First-principles data

Sc$_3$GeTe$_2$ (C2/c) was studied in DFT-r2SCAN, where its plasma frequency ω$_p$ equals 3.20 eV, its Fermi-surface rms average of v$_F$ equals 4.86 ×10⁵ m/s, its bulk resistivity × electron mean free path equals 24.1 ×10⁻¹⁶ Ω m², its ω$_p$,min equals 2.89 eV, its maximum plasma energy ħω_p equals 3.39 eV and its ρ × λ (best axis) equals 21.2 ×10⁻¹⁶ Ω m².

Within r2SCAN+rVV10, Tl$_6$ReCl$_{12}$ (R$\bar{3}$) is found to have a plasma frequency ω$_p$ of 0.98 eV, a Fermi-surface rms average of v$_F$ of 1.58 ×10⁵ m/s, a bulk resistivity × electron mean free path of 86.1 ×10⁻¹⁶ Ω m², an ω$_p$,min of 0.66 eV, a maximum plasma energy ħω_p of 1.11 eV and a ρ × λ (best axis) of 70.5 ×10⁻¹⁶ Ω m².

TiO (P1) was studied in r2SCAN+U, where its plasma frequency ω$_p$ equals 0.45 eV, its Fermi-surface rms average of v$_F$ equals 1.53 ×10⁵ m/s, its bulk resistivity × electron mean free path equals 383 ×10⁻¹⁶ Ω m², its ω$_p$,min equals 0.35 eV, its maximum plasma energy ħω_p equals 0.54 eV and its ρ × λ (best axis) equals 293 ×10⁻¹⁶ Ω m².

CoIr$_8$ (I4/mmm) was studied in DFT-r2SCAN, where its plasma frequency ω$_p$ equals 4.79 eV, its Fermi-surface rms average of v$_F$ equals 3.66 ×10⁵ m/s, its bulk resistivity × electron mean free path equals 8.67 ×10⁻¹⁶ Ω m², its ω$_p$,min equals 4.68 eV, its maximum plasma energy ħω_p equals 5.03 eV and its ρ × λ (best axis) equals 7.65 ×10⁻¹⁶ Ω m².

Within DFT-r2SCAN, Y3Ag2Sn (Cmmm) is found to have a plasma frequency ω$_p$ of 3.57 eV, a Fermi-surface rms average of v$_F$ of 3.88 ×10⁵ m/s, a bulk resistivity × electron mean free path of 16.0 ×10⁻¹⁶ Ω m², an ω$_p$,min of 3.46 eV, a maximum plasma energy ħω_p of 3.64 eV and a ρ × λ (best axis) of 15.3 ×10⁻¹⁶ Ω m².

VIrB$_3$ (Cmcm) was studied in DFT-r2SCAN, where its plasma frequency ω$_p$ equals 3.67 eV, its Fermi-surface rms average of v$_F$ equals 3.77 ×10⁵ m/s, its bulk resistivity × electron mean free path equals 15.1 ×10⁻¹⁶ Ω m², its ω$_p$,min equals 2.53 eV, its maximum plasma energy ħω_p equals 4.21 eV and its ρ × λ (best axis) equals 11.7 ×10⁻¹⁶ Ω m².

CaIn$_5$S$_8$ (F$\bar{4}$3m) was studied in r2SCAN+rVV10, where its plasma frequency ω$_p$ equals 2.52 eV, its Fermi-surface rms average of v$_F$ equals 5.28 ×10⁵ m/s and its bulk resistivity × electron mean free path equals 41.8 ×10⁻¹⁶ Ω m².

Within DFT-r2SCAN, Hf$_6$MnFe$_5$ (Immm) is found to have a plasma frequency ω$_p$ of 3.98 eV, a Fermi-surface rms average of v$_F$ of 6.59 ×10⁵ m/s, a bulk resistivity × electron mean free path of 20.6 ×10⁻¹⁶ Ω m², an ω$_p$,min of 3.82 eV, a maximum plasma energy ħω_p of 4.05 eV and a ρ × λ (best axis) of 19.7 ×10⁻¹⁶ Ω m².

Within r2SCAN+rVV10, La$_2$NiTe (R$\bar{3}$m) is found to have a plasma frequency ω$_p$ of 2.13 eV, a Fermi-surface rms average of v$_F$ of 3.82 ×10⁵ m/s, a bulk resistivity × electron mean free path of 43.5 ×10⁻¹⁶ Ω m², an ω$_p$,min of 1.49 eV, a maximum plasma energy ħω_p of 2.39 eV and a ρ × λ (best axis) of 35.2 ×10⁻¹⁶ Ω m².

YPtAl$_2$ (Cmcm) was studied in DFT-r2SCAN, where its plasma frequency ω$_p$ equals 4.08 eV, its Fermi-surface rms average of v$_F$ equals 6.12 ×10⁵ m/s, its bulk resistivity × electron mean free path equals 19.1 ×10⁻¹⁶ Ω m², its ω$_p$,min equals 3.16 eV, its maximum plasma energy ħω_p equals 5.07 eV and its ρ × λ (best axis) equals 12.6 ×10⁻¹⁶ Ω m².

Y$_8$CAs$_3$Te$_3$ (R$\bar{3}$m) was studied in r2SCAN+rVV10, where its plasma frequency ω$_p$ equals 2.78 eV, its Fermi-surface rms average of v$_F$ equals 3.52 ×10⁵ m/s, its bulk resistivity × electron mean free path equals 25.0 ×10⁻¹⁶ Ω m², its ω$_p$,min equals 2.00 eV, its maximum plasma energy ħω_p equals 3.10 eV and its ρ × λ (best axis) equals 20.3 ×10⁻¹⁶ Ω m².

Within DFT-r2SCAN, Hf$_3$CoGe$_3$ (C2/m) is found to have a plasma frequency ω$_p$ of 2.37 eV, a Fermi-surface rms average of v$_F$ of 3.09 ×10⁵ m/s, a bulk resistivity × electron mean free path of 28.2 ×10⁻¹⁶ Ω m², an ω$_p$,min of 2.00 eV, a maximum plasma energy ħω_p of 2.71 eV and a ρ × λ (best axis) of 21.4 ×10⁻¹⁶ Ω m².